Calculated properties

Zr-Ti-Ta compound ZrTi2Ta (#123); DFT (r2SCAN); ε′(633 nm): -2.4; absorptive part ε2 of the complex permittivity for 633 nm light: 14
Zr-Co-Sn compound ZrCoSn (#189); DFT (r2SCAN); frequency-pressure slope of the highest phonon mode: 3.2 cm-1/GPa; Grüneisen parameter of the highest-frequency mode: 1.71; smallest Gruneisen parameter of phonon modes at 50 cm-1 and above: 1.2; K: 140 GPa
Ba2HfS4 (barium hafnium sulfide) (#62); r2SCAN+rVV10; conduction-band effective mass: 0.57 m₀
Y-Bi compound YBi2 (#62); r2SCAN+rVV10; absorptive part of the interband relative permittivity at 3 eV: 15; absorptive part of the interband relative permittivity at 5 eV: 8.3
Ag7P (silver phosphide) (#225); hybrid DFT (HSE06) (remark: doubtful); density of electronic states g(E) within roughly 0.2 eV on either side of the Fermi level: 0.201 states/eV per atom
TbMnGe (terbium manganese germanide) (#62); DFT (r2SCAN) (remark: 4f moments left out); maximum local magnetic moment: 3.85 μB; magnetic polarization J: 0.00 T; absolute spin polarisation at the Fermi level: 0.00 %; E(lowest non-FM order) − E(FM): -83 meV per magnetic atom
CdInPS (#160), P-site vacancy; r2SCAN+rVV10 with HSE06 band edges (remark: further charges may be stable); 300 K emission peak width (FWHM) for capture of a VBM hole by the 0 charge state: 0.37 eV
tetragonal YSi2(001)/rhombohedral CdCN2(01-12); r2SCAN+rVV10; shortest interfacial contact distance: 1.97 Å; interface dipole barrier: 0.749 eV